1. Ca6ZrO8 (Fm-3m, no. 225): HSE06 net moment 0.00 μB per formula unit
2. NaCa2PuF8 (I4/mmm, no. 139): r²SCAN+U total magnetic moment 5.00 μB per formula unit
3. BeMoO4 (P3121): r²SCAN total spin moment per formula unit 0.00 μB
4. Ga(NH3)H3 (Cmc21): HSE06+D3 total spin moment 0.00 μB per formula unit
5. TaRuP (P-62m, no. 189): r²SCAN total spin moment 0.28 μB/formula unit
6. Ba2SrVO4N (P21/c): r²SCAN net moment 0.00 μB per formula unit
7. TiTaNi6 (P-6m2, no. 187): r²SCAN net magnetic moment per formula unit 0.00 μB
8. HgSiSe3 (P42/mnm, no. 136): r²SCAN+rVV10 net magnetic moment per formula unit 0.00 μB
9. Hf2FeBe3 (P63/mmc, no. 194): r²SCAN net magnetic moment per formula unit 0.00 μB
10. Ag2CdMnCl6 (R3, no. 146): PBEsol (remark: another spin order may be lower) magnetic moment 5.0 μB per formula unit
11. Rb4YSc3S8 (R-3m): r²SCAN net moment per formula unit 0.00 μB
12. KH4F5 (I41/a, no. 88): r²SCAN+rVV10 magnetic moment per formula unit 0.00 μB
13. Sr2RhHfO6 (Fm-3m, no. 225): r²SCAN total magnetic moment 1.0 μB/formula unit
14. Al8V5O20(PO4)3 (P1, no. 1): r²SCAN+U magnetic moment 0.00 μB per formula unit
15. ilmenite-type sodium manganese trichloride: r²SCAN+U+rVV10 (remark: the magnetic order is undecided) total magnetic moment 0.00 μB/formula unit
16. NaBa2CuThSe5 (Cm, no. 8): r²SCAN+rVV10 total spin moment 0.00 μB/formula unit